DFT results

| compound | space group | theory | result |
|---|---|---|---|
| Ga3P2As | I-4m2, #119 | r2SCAN+rVV10 | unit cell volume 250.3 Å³; number of atoms in the cell 12; volume per atom 20.86 Å³ |
| InAlNbTe5 | P-1, #2 | r2SCAN+rVV10 | unit cell volume (Z = 4) 1024 Å³ |